DFT results

MnV2O6 (space group C2/c) by r2SCAN+U → one-dimensional r.m.s. amplitude of vibration of manganese atoms at 298 K 0.102 Å, one-dimensional r.m.s. amplitude of vibration of vanadium atoms at 298 K 0.105 Å, one-dimensional r.m.s. amplitude of vibration of oxygen atoms at 298 K 0.133 Å
ZrS2 (space group R-3m), holes by HSE06 + SOC → thermoelectric power at 600 K and a carrier density of 1e+18 cm⁻³ 656 uV/K, thermoelectric power at 600 K and a carrier density of 1e+19 cm⁻³ 458 uV/K, thermoelectric power at 600 K and a carrier density of 1e+20 cm⁻³ 261 uV/K, thermoelectric power at 600 K and a carrier density of 1e+21 cm⁻³ 97 uV/K
Co1 Ga2 O4 (space group Imma), evaluated at temperature T = 300 K by r2SCAN+U → frequency ω at which the normalized cumulative κL reaches 50% 75 cm⁻¹, frequency ω at which the normalized cumulative κL reaches 90% 174 cm⁻¹
Na4 O5 Pu1 (space group I4/m) by r2SCAN → electron band mass 14.00 m_0
CrAu5 (space group Cmmm), neutral Cr-on-Au antisite (site 2 of 3), 24-atom cell by HSE06 → density of states N(E) averaged over approximately EF ± 0.4 eV 0.271 states/eV per atom, spin polarization around the Fermi energy 1.11 %, total spin magnetic moment of the cell 4.594 μ_B, maximum local spin moment 4.148 μ_B
Co3AsO8 (space group C2/m) by r2SCAN+U → hydrostatic pressure coefficient of the energy gap 10.8 meV/GPa, theoretical volumetric deformation potential of the energy gap -1.36 eV, theoretical derivative of the smallest direct gap with respect to ln V -1.36 eV, logarithmic derivative of the magnetic moment with respect to volume 0.99, hydrostatic bulk modulus 126 GPa
Cd3 S5 Zn2 (space group C2) by HSE06 → volume 23.1 Å^3/atom
Sr3Au3Ga8 (space group C2/m) by r2SCAN → (ρλ)_max (worst transport axis) 31.8 ×10⁻¹⁶ Ω m²
La6GeSi2 (space group Immm) by r2SCAN → plasma frequency ωp 1.44 eV, Fermi-surface rms average of vF 1.58 ×10⁵ m/s, ρλ 41.3 ×10⁻¹⁶ Ω m², min. plasma freq. 1.19 eV, maximum plasma frequency 1.57 eV, ρλ product along the best axis 35.7 ×10⁻¹⁶ Ω m²
In0.5Al0.5P/In0.5Ga0.5P(001) heterostructure with an interfacial P atom replaced by N, impurity sheet density 1.55×10¹⁴ cm⁻² by HSE06 → energy for P-site substitution in the In0.5Ga0.5P interior with respect to the main interfacial site 0.60 eV, energy for P-site substitution in the second In0.5Al0.5P atomic layer with respect to the main interfacial site 0.00 eV, energy for P-site substitution in the In0.5Al0.5P interior with respect to the main interfacial site 0.00 eV
Bi2 In6 Sn1 (space group C2/m) by r2SCAN+rVV10 → tin electric field gradient (Vzz) -13.7 ×10²¹ V/m², ηQ(Sn) 0.84, bismuth electric field gradient (Vzz) 18.9 ×10²¹ V/m², ηQ(Bi) 0.44, Bi quadrupolar coupling magnitude 193 MHz, highest nuclear quadrupole resonance frequency of bismuth 31.7 MHz
ZrSi4C5 (space group I-4) by PBEsol → volume 11.3 Å^3/atom
RhPdSi2 (space group Pmc21) by r2SCAN → ΔHf -0.71 eV atom⁻¹
Li2SrMnBr6 (space group R3) by r2SCAN+U+rVV10 → net magnetization 0.22 T
KSr3PtO6 (space group R-3c) by r2SCAN → net magnetization 0.071 T, spin polarization at EF -96 %
La1 Sb1 Te1 (space group P4/nmm) by r2SCAN+rVV10 → net spin moment 0.00 μB/atom
CaMg3Ga (space group P21/m) by r2SCAN → B0 38 GPa
Ir2 Mg1 Zr2 (space group I4/mmm) by r2SCAN → shear modulus G 51 GPa, Young's modulus of elasticity 136 GPa
Co3 Ni2 Ru1 (space group P3m1) by r2SCAN → lowest zone-center optical phonon frequency (negative if imaginary) 74.25 cm⁻¹
Co1 Tc3 (space group P63/mmc) by r2SCAN → volume 13.2 Å^3/atom
Cu2 Sn1 Y2 (space group Immm) by r2SCAN → absorptive part of the interband relative permittivity at 0.5 eV 38, absorptive part of the interband relative permittivity at 0.75 eV 35, absorptive part of the interband relative permittivity at 1 eV 33, absorptive part of the interband relative permittivity at 1.25 eV 29, absorptive part of the interband relative permittivity at 1.5 eV 25, absorptive part of the interband relative permittivity at 2 eV 14
Fe1 Nb3 Ta2 (space group Cmmm) by r2SCAN + SOC → magnetic anisotropy constant K 2.03 MJ/m³, magnetic anisotropy energy (MAE) 1.3 meV per magnetic atom
B2 Mo1 Nb1 (space group Amm2) by HSE03 → density of states N(E) averaged over approximately EF ± 0.2 eV 0.339 states/eV per atom, Fermi-surface average of vF 6.380 10⁵ m/s
Ge4 Pd1 Pt3 Zr4 (space group P-43m) by PET-MAD-S 1.6 (machine-learned potential) → longitudinal acoustic velocity (polycrystalline average) 4.685 km s⁻¹, S-wave velocity of the polycrystalline material 2.295 km s⁻¹, θD from the mean sound velocity 284.7 K